{"compound": "Li2Th(CN2)3", "space_group": "P63/mcm, No. 193", "method": "DFT-r2SCAN", "total magnetic moment [μB per formula unit]": 0.00}
{"compound": "Hf3BN5", "space_group": "P21/c, No. 14", "method": "r2SCAN+rVV10", "total magnetic moment [μB per formula unit]": 0.00}
{"compound": "RbOs2O8", "space_group": "P-1, No. 2", "method": "r2SCAN+rVV10", "total magnetic moment [μB per formula unit]": 1.00}
{"compound": "Pb2FeWO6", "space_group": "Fm-3m, No. 225", "method": "PBEsol+SOC", "total magnetic moment [μB per formula unit]": 4.0}
{"compound": "Co3NiGa4Ge4", "space_group": "I-42m, No. 121", "method": "DFT (LDA)", "remark": "not the ground state", "total magnetic moment [μB per formula unit]": 0.79}
{"compound": "KIn2CrF10", "space_group": "Pmma", "method": "PBE+U", "total magnetic moment [μB per formula unit]": 0.00}
{"compound": "CaAl2ThO6", "space_group": "Pmc21", "method": "DFT-HSE06", "total magnetic moment [μB per formula unit]": 0.00}
{"compound": "SrCuSF", "space_group": "Cmcm", "method": "DFT-r2SCAN", "total magnetic moment [μB per formula unit]": 0.00}